Formula; Symmetry; Method; Remark; Bulk over shear modulus; Longitudinal sound speed [km/s]; Transverse sound speed [km/s]; Mean sound speed [km/s]; Debye temperature [K]; Minimum lattice thermal conductivity [W/(m K)]
tetragonal Ag4 Cu1 Zn5; P4/mmm; r2SCAN; metallic, and in good metals electrons carry most of the heat; 4.11; 4.02; 1.72; 1.95; 235; 0.69